compound	space group	functional	result
aluminum carbide (Al$_{3}$C)	P$\bar{3}$, #147	DFT (r2SCAN)	density ρ 2.80 g cm⁻³; energy relative to the most stable decomposition products 90 meV per atom; cohesive energy 4.64 eV per atom; DOS at E$_{F}$ 0.18 per eV per atom
CuPd (110)/rock salt-type MgO (001) stack	-	r2SCAN+rVV10	interfacial spacing d 2.47 Å